DFT results

We ran DFT (r2SCAN) on OsGaAl (space group #43) and found that its magnetization M is 0.00 μ_B/atom.
When C<sub>4</sub>H<sub>6</sub>N<sub>4</sub>O<sub>3</sub>S<sub>2</sub> (space group #2) is calculated with r2SCAN+rVV10, the computed lowest direct bandgap is 3.61 eV.
When a (101)-oriented surface of HoCo2In (space group Pmma, no. 51) (outermost layer Co, subsurface In) is calculated with DFT (r2SCAN), the electron work function is 4.19 eV.
We ran DFT (r2SCAN) on BaCdIO<sub>6</sub> (space group #149) and found that its μ_Cd is 0.08 μ_B and its μ_O is 0.15 μ_B.
When Tl2Sc2UTe6 (space group C2/m) is calculated with r2SCAN+rVV10, the m<sub>e</sub>*[010] is 4.8 m_0, the electron effective mass along a direction 2° from [100] is 4.8 m_0 and the electron effective mass at 2° from the normal to the ab plane is 29 m_0.
When cubic KTaO<sub>3</sub> (+2.4% uniaxial strain along [001]) is calculated with SevenNet-l3i5 (machine-learned potential), the energy relative to the unstrained structure is 8.446 meV per atom and the uniaxial stress σ (positive in tension) is 8.340 GPa.
We ran DFT (r2SCAN) on HfRhIrAl (space group #216) and found that its Re(ε) at 633 nm is 6.1 and its dielectric loss factor ε″ at 633 nm wavelength is 19.
We ran r2SCAN+rVV10 on Cs<sub>5</sub>H<sub>3</sub>I<sub>2</sub> (space group #12) and found that its mean Bader charge on cesium atoms is 0.78 e, its mean Bader charge on hydrogen atoms is -0.77 e and its mean Bader charge on iodine atoms is -0.81 e.